First-principles data

Q: What does r2SCAN+U, at the ground state's structure give for tetragonal Sr3Zr2O7 (I4/mmm)?
A: The estimated depth of the Ce³⁺ 5d level below the conduction band edge is -0.02 eV.

Q: What does DFT (r2SCAN) give for the (100) surface of GdSnO (P4/nmm) (ending in half a plane of GdSnO over GdSnO)?
A: The E_vac − E_F is 3.33 eV.